First-principles data

Formula, Symmetry, Theory, Result
Zr5ZnSn3, P6_3/mcm, "a learned potential, quasi-harmonic to first order, at constant pressure, on a structure that the potential relaxed and DFT didn't", Cp at 300 K (MLIP) 216.9 J/(mol K)
Al2PN, P-4m2, PET-OMAD-S (machine-learned potential), mean coefficient of linear thermal expansion at T = 300 K 5.625 ppm/°C; Grüneisen parameter at 300 K 0.981; heat capacity Cp at 300 K 75.56 J/(mol K); S at 298.15 K 65.44 J/(mol K)